DFT results

With r2SCAN, we obtain for Sc3TiP2 (P63/mmc) (at 6 GPa) a cell length a of 3.491 Å, a c-axis lattice parameter of 21.69 Å, a crystallographic density D_x of 3.550 g/cm^3, an avg. NN distance r_NN of 2.627 Å and a P-site bond length averaged over the 6 nearest neighbours of 2.550 Å.

Calculations on Ti2NbMoSe8 (Cm) (+1% biaxial strain in the (100) plane) with rVV10 yield a cell length a of 26.21 Å, a b-axis lattice constant of 3.501 Å, a c-axis lattice parameter of 6.128 Å, a crystallographic density D_x of 5.566 g/cm^3, an avg. NN distance r_NN of 2.602 Å and a shortest Ti nearest-neighbour distance of 2.591 Å.

Calculations on Ag₂TlAlS₄ (I4̄) with r2SCAN yield a cell length a of 5.831 Å and a c-axis lattice parameter of 10.98 Å.

Calculations on CuSbAs2 (I-42d) (+3% biaxial strain in the (001) plane) with r2SCAN yield a cell length a of 5.943 Å, a c-axis lattice parameter of 11.26 Å, a crystallographic density D_x of 5.599 g/cm^3, an avg. NN distance r_NN of 2.465 Å, a shortest Sb nearest-neighbour distance of 2.678 Å and a maximum distance from Sb to its first-shell neighbors of 2.678 Å.